Computed values

| Formula | Space group | Theory | Result |
|---|---|---|---|
| ZrMo2SnS8 | P2 | rev-vdW-DF2 | unit cell volume 241.9 Å³; number of atoms in the cell 12; volume per atom 20.16 Å³ |
| Sc3LiAl2 | P4/mmm | PBE0 | unit cell volume (6 atoms) 119.0 Å³ |